crystal  space group  method  result
LaPdZn₁₁  C2/m, No. 12  r2SCAN meta-GGA  unit cell volume 412.6 Å³; number of formula units Z 2
Zr8Cu4Zn3Hg  Immm  DFT (PBEsol)  conventional cell volume 564.5 Å³; number of atoms in the cell 32; volume per atom 17.64 Å³
RbZnBr₃  P6₃/mmc, No. 194  PET-MAD-S 1.6 (machine-learned potential)  volume of the unit cell 304.8 Å³; number of atoms in the cell 10
AlSe₂  P3̄m1, No. 164  r²SCAN+D3(BJ)  conventional cell volume 61.85 Å³; number of formula units Z 1; volume per atom 20.62 Å³
MoGeSi  P2₁/m, No. 11  DFT (PBE)  unit-cell volume (12 atoms) 181.8 Å³; volume per atom 15.15 Å³
antiperovskite CdCNi₃  -  AM05  conventional cell volume (Z = 1) 55.15 Å³; volume per atom 11.03 Å³
IrCu₈  I4/mmm, No. 139  PET-OMat-S (machine-learned potential)  unit cell volume 219.7 Å³; number of atoms in the cell 18
MgGeO₃  Cm, No. 8  LAK  volume of the conventional unit cell (20 atoms) 219.1 Å³
TiRu₅  P6̄2m, No. 189  AM05  unit-cell volume (Z = 1) 81.51 Å³
Ta₃NbS₁₀  P4mm, No. 99  PET-OMat-S (machine-learned potential)  unit cell volume 484.9 Å³; number of formula units Z 1; volume per atom 34.64 Å³
TiTaNb5N7  Cm  MACE-MPA-0 (machine-learned potential)  volume of the unit cell (Z = 2) 302.3 Å³
Ba₂Cu₃O₄Br₂  P4/mmm, No. 123  r²SCAN+rVV10  unit cell volume 231.0 Å³; number of atoms in the cell 11